DFT results

compound  symmetry  functional  sizes of spin moments (with spin-orbit coupling, Np) [μB]  net spin moment (with spin-orbit coupling) [μB per formula unit]
RbNaNpBr₆  No. 163  r²SCAN+rVV10  2.82  2.88
KTl₂NpCl₈  No. 10  r²SCAN+rVV10  2.65  1.88